Within r2SCAN+rVV10, Tb3MgIn2 (P-3m1) is found to have a formation energy from the elements of -0.50 eV/atom.